According to LDA, Co6ZrSi5Ge (P6mm, no. 183) has a unit cell volume of 150.6 Å³ and a number of formula units Z of 1.
At the PET-OMat-S (machine-learned potential) level, Al3Ti9C2N (P-3m1, no. 164) shows a unit-cell volume of 216.1 Å³ and a number of formula units Z of 1.